HSE06 + spin-orbit coupling predicts that Ga2AlAsTe3 in Cm has a undoped carriers of each sign (600 K) of 2.6e+16 per cm³ and a undoped carriers of each sign (900 K) of 7.1e+17 per cm³.
HSE06 + spin-orbit coupling gives ZnCd$_2$Hg$_2$Se$_5$ in I-4m2, tetragonal a undoped carriers of each sign (600 K) of 1.3e+16 per cm³ and a undoped carriers of each sign (900 K) of 2.5e+17 per cm³.
HSE06 + spin-orbit coupling predicts that MgKSb in P4/nmm, tetragonal has a undoped carriers of each sign (900 K) of 1.8e+15 per cm³.
HSE06 + spin-orbit coupling gives Ba3Sn2 in P43212 a undoped carriers of each sign (600 K) of 4.1e+17 per cm³ and a undoped carriers of each sign (900 K) of 8.3e+18 per cm³.